DFT results

strontium chromium oxide (SrCrO2) in P4/mmm, no. 123
functional: DFT (PBE)
volume of the conventional unit cell: 54.98 Å³
number of formula units Z: 1
volume per atom: 13.74 Å³

Ti2SiN in R-3m, no. 166
functional: DFT (PBEsol)
volume of the conventional unit cell (hexagonal axes, 12 atoms): 147.3 Å³

α-PbO2 in Pbcn, no. 60
functional: r2SCAN+rVV10
volume of the conventional unit cell (12 atoms): 162.2 Å³

W3MoS2Se4Te2 in P3m1, no. 156
functional: rev-vdW-DF2
volume of the conventional unit cell: 252.0 Å³
number of atoms in the cell: 12
volume per atom: 21.00 Å³